At the r2SCAN+rVV10 level, KZnCrTe3 [P21/m] shows an energy above the ground-state hull of 25 meV per atom, a cohesive energy per atom of 3.00 eV/atom, a ρ of 5.06 g cm⁻³ and a SOC-corrected formation energy of -0.685 eV/atom.